First-principles data

The (Si_Hf + Ti_Hf) complex in monoclinic HfO2 (P21/c) was studied in HSE06 (remark: the host may rearrange around Si_Hf–Ti_Hf(+2); shallow levels aren't counted), where its highest stable charge state equals 2 e.
The (P_Si + P_Si) complex in zinc-blende SiGe (an ordered alloy) was studied in HSE06 (remark: P_Si–P_Si(+2) can rearrange into a lower defect; P_Si–P_Si can rearrange into a lower defect; shallow levels aren't counted), where its highest stable charge state equals 2 e.
Ga_P in ZB InP was studied in HSE06 (remark: shallow levels aren't counted), where its highest stable charge state equals 4 e and its minimum stable charge equals -2 e.
V_S in 2H-MoS2 was studied in HSE06 (remark: shallow levels aren't counted), where its highest stable charge state equals 0 e and its minimum stable charge equals -2 e.
Within HSE06, In on Zn's site next to interstitial H in wurtzite ZnO (P63mc) (remark: shallow levels aren't counted) is found to have a highest stable charge state of 2 e and a minimum stable charge of 0 e.
Ga on Mg's site in MgO (Fm-3m) was studied in HSE06 (remark: shallow levels aren't counted), where its highest stable charge state equals 1 e and its minimum stable charge equals -1 e.
The (C_Ga + V_Ga) complex in wurtzite GaN was studied in HSE06 (remark: shallow levels aren't counted), where its highest stable charge state equals 2 e and its minimum stable charge equals -2 e.
Within HSE06, Ti_W in tungstenite (WS2) (P63/mmc) (remark: shallow levels aren't counted) is found to have a highest stable charge state of 0 e and a minimum stable charge of -2 e.
Within HSE06, the (Si_Zr + Ti_Zr) complex in monoclinic ZrO2 (remark: the host may rearrange around Si_Zr–Ti_Zr(+3); shallow levels aren't counted) is found to have a highest stable charge state of 3 e.
The (Al_Si + P_Si) complex in Si2N2O (Cmc21) was studied in HSE06 (remark: shallow levels aren't counted), where its highest stable charge state equals 1 e and its minimum stable charge equals -2 e.
The (C_Si + Sn_Si) complex in alpha-quartz SiO2 was studied in HSE06 (remark: shallow levels aren't counted), where its highest stable charge state equals 1 e.
Within HSE06, the (Sn_Ge + H_i) complex in diamond-cubic Ge (Fd-3m) (remark: shallow levels aren't counted) is found to have a highest stable charge state of 1 e and a minimum stable charge of -1 e.
The (Li_Ga + H_i) complex in β-Ga2O3 was studied in HSE06 (remark: the host may rearrange around Li_Ga–H_i(+2); shallow levels aren't counted), where its highest stable charge state equals 2 e.
Within HSE06, the (Be_Al + Mg_Al) complex in w-AlN (remark: shallow levels aren't counted) is found to have a highest stable charge state of 1 e and a minimum stable charge of -2 e.
Within HSE06, the (Re_W + V_W) complex in 2H-WSe2 (P63/mmc) (remark: shallow levels aren't counted) is found to have a highest stable charge state of 0 e and a minimum stable charge of -2 e.
The (Al_Si + B_Si) complex in zircon-type HfSiO4 was studied in HSE06 (remark: the host may rearrange around Al_Si–B_Si(+1); Al_Si–B_Si can rearrange into a lower defect; shallow levels aren't counted), where its highest stable charge state equals 1 e.
Within HSE06, the (C_Al + H_i) complex in alpha-Al2O3 (R-3c) (remark: C_Al–H_i(+2) may not be converged; shallow levels aren't counted) is found to have a highest stable charge state of 2 e.